First-principles data

CoFeSc2GaO7 in Pmma by r²SCAN+U → unit cell volume (48 atoms) 542.9 Å³
cerium zinc copper oxide CeZnCuO₄ in No. 107 by r2SCAN → unit cell volume (14 atoms) 168.1 Å³
Ag1 Sb1 Se3 in No. 62 by r²SCANh → unit cell volume 536.6 Å³, number of formula units Z 4
intermetallic BaAgSn in No. 194 by r2SCAN → unit cell volume 197.4 Å³, number of formula units Z 2
intermetallic Ag₄Al₃ in No. 71 by r2SCAN → cell volume V (Z = 2) 228.6 Å³
hafnium indium gallium carbide Hf₈InGa₃C₄ in No. 44 by PET-OMat-S (machine-learned potential) → cell volume 538.0 Å³, number of formula units Z 2
zinc thioaluminate in No. 82 by PBE+D3 → conventional cell volume (Z = 2) 287.1 Å³
beryllium hafnium zirconium chloride BeHf₄Zr₂Cl₁₂ in No. 2 by r²SCANh → cell volume V (19 atoms) 445.4 Å³
CrB-type calcium monosilicide by r²SCAN+rVV10 → conventional cell volume (8 atoms) 188.0 Å³
half-Heusler yttrium palladium bismuthide by LDA → unit cell volume 282.0 Å³, number of formula units Z 4
intermetallic Sc₆ZrSn in No. 123 by r2SCAN → volume of the conventional unit cell 190.9 Å³, number of atoms in the cell 8
intermetallic UPtGa₅ in No. 123 by PET-OMat-S (machine-learned potential) (remark: not the ground state) → cell volume V (7 atoms) 130.4 Å³
C2 Hf3 N1 in No. 164 by PBEsol+D3(BJ)-ATM → volume of the conventional unit cell 70.76 Å³, number of formula units Z 1
CsSbI4 in C2/c by r²SCAN+rVV10 → conventional cell volume 1134 Å³, number of formula units Z 4
KIn2Cl3 in Immm by SevenNet-l3i5 (machine-learned potential) → conventional cell volume 410.7 Å³, number of atoms in the cell 12
Cr1 Hf4 N4 Ti1 Zr2 in No. 44 by PBEsol → volume of the unit cell 338.3 Å³, number of formula units Z 2, volume per atom 14.09 Å³
As1 Ga4 P3 in No. 215 by r2SCAN → unit cell volume 166.6 Å³, number of formula units Z 1
B1 Ga1 In1 Sb3 in No. 156 by RPBE → volume of the unit cell (6 atoms) 176.5 Å³
Ag2MgCl5 in C2/m by r²SCAN+rVV10 → volume of the unit cell (16 atoms) 371.2 Å³
intermetallic HfRhAl in No. 62 by PBEsol → unit-cell volume 199.3 Å³, number of atoms in the cell 12, volume per atom 16.61 Å³
strontium metatantalate in No. 162 by HSE06 → cell volume (9 atoms) 130.6 Å³
intermetallic Ti₆RhNi in No. 200 by MACE-MPA-0 (machine-learned potential) → unit cell volume 121.9 Å³, number of formula units Z 1
intermetallic TiPt₂Al in No. 225 by PBEsol → cell volume (16 atoms) 240.0 Å³, volume per atom 15.00 Å³
intermetallic Fe₂CoPt₂Cu₃ in No. 25 by PBEsol → cell volume 98.45 Å³, number of formula units Z 1, volume per atom 12.31 Å³